Simulation summary

compound, space group, method, colour CIELAB (L*), colour CIELAB (a*), colour CIELAB (b*), colour CIELAB (C*)
PtCu15Au4, "P4/mmm, #123", DFT (r2SCAN), 84, 1, 8, 8
Y7Rh2Te2, "Imm2, #44", DFT (r2SCAN), 68, 5, 1, 6